First-principles data

PET-OMAD-S (machine-learned potential) predicts that LaScSb [I4/mmm] has a unit cell volume (Z = 4) of 333.1 Å³. GGA-PBEsol predicts that HfNiGe2 [Pmn2_1] has a cell volume V (8 atoms) of 125.0 Å³.